Simulation summary

cubic MnCu2Ga (space group No. 225), relaxed from Fm-3m
functional: DFT-PBEsol
remark: without LO-TO splitting
highest phonon wavenumber at q = 0 (without LO–TO splitting): 233 1/cm